{"compound": "NaY7C4", "space_group": "P-6m2", "method": "r²SCAN", "density [g/cm³]": 4.06, "cohesive energy [eV/atom]": 5.37, "states at Fermi level [per eV per atom]": 0.305}
{"compound": "Ti3NbIn2C2", "space_group": "P3m1", "method": "r²SCAN", "density [g/cm³]": 6.71, "energy above competing phases [meV/atom]": 0, "cohesive energy [eV/atom]": 5.80, "states at Fermi level [per eV per atom]": 0.29}
{"compound": "amorphous Ge18Si10Se51.1S20.9", "method": "a learned potential", "density [g/cm³]": 3.214, "number density [atoms/nm³]": 30.743, "mean coordination": 2.565}
{"compound": "Sr3Al2O6", "space_group": "I4/mmm", "method": "r²SCAN", "density [g/cm³]": 4.84, "energy above competing phases [meV/atom]": 44, "cohesive energy [eV/atom]": 5.86}
{"compound": "copper niobate (CuNb2O6)", "space_group": "C2/m, monoclinic", "method": "r²SCAN", "density [g/cm³]": 5.27, "expt.": "CuNb2O6 (phase not stated): density = 5.6 g/cm³"}
{"compound": "tetragonal cobalt(II) selenide", "space_group": "P4/nmm, tetragonal", "method": "r2SCAN+rVV10", "density [g/cm³]": 6.23, "expt.": "CoSe (NiAs type, P63/mmc): density = 7.65 g/cm³"}
{"compound": "scandium iridium boride ScIr3B", "space_group": "Pm-3m, cubic", "method": "PBEsol", "density [g/cm³]": 15.24, "energy above competing phases [meV/atom]": 93, "states at Fermi level [per eV per atom]": 0.42}
{"compound": "D019 trititanium aluminide", "method": "r²SCAN", "density [g/cm³]": 4.28, "energy above competing phases [meV/atom]": -41, "cohesive energy [eV/atom]": 4.71, "states at Fermi level [per eV per atom]": 0.53, "expt.": "density = 4.3 g/cm³ (α2, DO19)"}